r2SCAN meta-GGA run on ordered Zr0.8Ti0.2N (space group #87) finished: unit cell volume = 232.0 Å³, number of atoms in the cell = 20, volume per atom = 11.60 Å³
r2SCAN meta-GGA run on La3O (space group I4/mmm) finished: unit cell volume = 226.6 Å³, number of formula units Z = 2, volume per atom = 28.33 Å³
r2SCAN meta-GGA run on Nb2TaMo6 (space group #12) finished: unit cell volume = 293.8 Å³, number of atoms in the cell = 18, volume per atom = 16.32 Å³
r2SCAN meta-GGA run on Ag (space group #225) finished: unit cell volume (4 atoms) = 69.23 Å³, volume per atom = 17.31 Å³
rev-vdW-DF2 run on Sn4PtSe10 (space group P-3m1) finished: unit cell volume (Z = 1) = 373.8 Å³, volume per atom = 24.92 Å³
MACE-MPA-0 (machine-learned potential) run on Pd6Ni2AgSn3 (space group #12) finished: unit cell volume (24 atoms) = 385.7 Å³
PBE+U run on Rb2MnNiF8 (space group #14) finished: unit cell volume (24 atoms) = 381.6 Å³
r2SCAN meta-GGA run on TaRu (space group #65) finished: unit cell volume (Z = 4) = 125.9 Å³